DFT results

ScO2 in I41/amd
functional: MACE-MPA-0 (machine-learned potential)
relative total energy (C2/m phase taken as zero): 280.9 meV per atom